scandium chromium arsenide ScCrAs2 [R-3m] by r2SCAN => interband ε_2 at 3 eV 14, interband ε_2 at 5 eV 9.9
titanium nickel antimonide Ti2Ni2Sb [P4/mbm] by r2SCAN => interband ε_2 at 0.5 eV 55, interband ε_2 at 0.75 eV 56, interband ε_2 at 1 eV 42, interband ε_2 at 1.25 eV 31, interband ε_2 at 1.5 eV 33, interband ε_2 at 2 eV 32
Ca3Rh4Ga2 [C2/m] by r2SCAN => interband ε_2 at 3 eV 11, interband ε_2 at 5 eV 4.0
intermetallic TiCrAg [P4/nmm] by r2SCAN => interband ε_2 at 0.5 eV 77, interband ε_2 at 0.75 eV 53, interband ε_2 at 1 eV 44, interband ε_2 at 1.25 eV 41, interband ε_2 at 1.5 eV 30, interband ε_2 at 2 eV 25
intermetallic Hf2RhAu [P4/mmm] by r2SCAN => interband ε_2 at 0.5 eV 66, interband ε_2 at 0.75 eV 59, interband ε_2 at 1 eV 40, interband ε_2 at 1.25 eV 25, interband ε_2 at 1.5 eV 16, interband ε_2 at 2 eV 7.5
Pd7AuSb2 [I4/mmm] by r2SCAN => interband ε_2 at 0.5 eV 90, interband ε_2 at 0.75 eV 37, interband ε_2 at 1 eV 27, interband ε_2 at 1.25 eV 22, interband ε_2 at 1.5 eV 17, interband ε_2 at 2 eV 15
intermetallic LiHfPd6 [P4/mmm] by r2SCAN => interband ε_2 at 0.5 eV 63, interband ε_2 at 0.75 eV 32, interband ε_2 at 1 eV 21, interband ε_2 at 1.25 eV 16, interband ε_2 at 1.5 eV 20, interband ε_2 at 2 eV 20
intermetallic MgHfPd3 [Cm] by r2SCAN => interband ε_2 at 3 eV 14, interband ε_2 at 5 eV 10
Sc5AsS5 [C2/m] by r2SCAN => interband ε_2 at 0.5 eV 9.7, interband ε_2 at 0.75 eV 10, interband ε_2 at 1 eV 5.9, interband ε_2 at 1.25 eV 2.9, interband ε_2 at 1.5 eV 1.7, interband ε_2 at 2 eV 1.4
intermetallic Nb6MnAl2 [P-62m] by r2SCAN => interband ε_2 at 3 eV 19, interband ε_2 at 5 eV 12
TaP2 (tantalum diphosphide) [C2/m] by r2SCAN => interband ε_2 at 0.5 eV 15, interband ε_2 at 0.75 eV 14, interband ε_2 at 1 eV 14, interband ε_2 at 1.25 eV 12, interband ε_2 at 1.5 eV 12, interband ε_2 at 2 eV 14
intermetallic Hf5Rh4Pd [P4/mmm] by r2SCAN => interband ε_2 at 3 eV 6.8, interband ε_2 at 5 eV 13
intermetallic Ti3Ru4Al [R-3m] by r2SCAN => interband ε_2 at 0.5 eV 48, interband ε_2 at 0.75 eV 14, interband ε_2 at 1 eV 5.5, interband ε_2 at 1.25 eV 5.2, interband ε_2 at 1.5 eV 16, interband ε_2 at 2 eV 34
intermetallic Y4Pt3Sn [Pmm2] by r2SCAN => interband ε_2 at 0.5 eV 42, interband ε_2 at 0.75 eV 23, interband ε_2 at 1 eV 29, interband ε_2 at 1.25 eV 24, interband ε_2 at 1.5 eV 21, interband ε_2 at 2 eV 13
intermetallic Nb3AuGa [P213] by r2SCAN => interband ε_2 at 3 eV 19, interband ε_2 at 5 eV 9.2
Sc2TiAl [P4/mmm] by r2SCAN => interband ε_2 at 3 eV 12, interband ε_2 at 5 eV 5.6
intermetallic PaCu4Al2 [I4/mmm] by r2SCAN => interband ε_2 at 3 eV 15, interband ε_2 at 5 eV 10
ScAgZn4 [P6/mmm] by r2SCAN => interband ε_2 at 3 eV 13, interband ε_2 at 5 eV 6.0
In4Ga [P4/nbm] by r2SCAN => interband ε_2 at 3 eV 7.5, interband ε_2 at 5 eV 1.7
Fe6Ge2B [P-62m] by r2SCAN => interband ε_2 at 3 eV 13, interband ε_2 at 5 eV 9.5
intermetallic Y2PdGa [P21/m] by r2SCAN => interband ε_2 at 3 eV 5.8, interband ε_2 at 5 eV 7.3
intermetallic CaMgAu2 [R-3m] by r2SCAN => interband ε_2 at 0.5 eV 58, interband ε_2 at 0.75 eV 25, interband ε_2 at 1 eV 13, interband ε_2 at 1.25 eV 10, interband ε_2 at 1.5 eV 12, interband ε_2 at 2 eV 12
zirconium titanium gold nitride Zr2TiAuN [P4/mmm] by r2SCAN => interband ε_2 at 3 eV 11, interband ε_2 at 5 eV 6.9
intermetallic SrCa2LaAu4 [R-3m] by r2SCAN => interband ε_2 at 0.5 eV 94, interband ε_2 at 0.75 eV 32, interband ε_2 at 1 eV 16, interband ε_2 at 1.25 eV 9.3, interband ε_2 at 1.5 eV 7.3, interband ε_2 at 2 eV 5.9
niobium sulfide Nb3S4 [P-3m1] by r2SCAN+rVV10 => interband ε_2 at 0.5 eV 6.6, interband ε_2 at 0.75 eV 8.6, interband ε_2 at 1 eV 12, interband ε_2 at 1.25 eV 12, interband ε_2 at 1.5 eV 12, interband ε_2 at 2 eV 11
calcium ruthenium rhodium silicide Ca2RuRh3Si4 [P-4m2] by r2SCAN => interband ε_2 at 3 eV 11, interband ε_2 at 5 eV 5.7
HfGeAs [P4/nmm] by r2SCAN => interband ε_2 at 3 eV 15, interband ε_2 at 5 eV 16
Sc2C (discandium carbide) [P-3m1] by r2SCAN => interband ε_2 at 0.5 eV 27, interband ε_2 at 0.75 eV 18, interband ε_2 at 1 eV 16, interband ε_2 at 1.25 eV 11, interband ε_2 at 1.5 eV 11, interband ε_2 at 2 eV 8.3
Sc4MgHf [P4/mmm] by r2SCAN => interband ε_2 at 0.5 eV 80, interband ε_2 at 0.75 eV 70, interband ε_2 at 1 eV 30, interband ε_2 at 1.25 eV 22, interband ε_2 at 1.5 eV 21, interband ε_2 at 2 eV 14
LaMg4Cu [Pmma] by r2SCAN => interband ε_2 at 0.5 eV 70, interband ε_2 at 0.75 eV 54, interband ε_2 at 1 eV 50, interband ε_2 at 1.25 eV 36, interband ε_2 at 1.5 eV 31, interband ε_2 at 2 eV 19
intermetallic Zr2CuAu [P4mm] by r2SCAN => interband ε_2 at 0.5 eV 8.2, interband ε_2 at 0.75 eV 9.6, interband ε_2 at 1 eV 24, interband ε_2 at 1.25 eV 26, interband ε_2 at 1.5 eV 24, interband ε_2 at 2 eV 25
HfMnRu2 [Fm-3m] by r2SCAN => interband ε_2 at 3 eV 22, interband ε_2 at 5 eV 13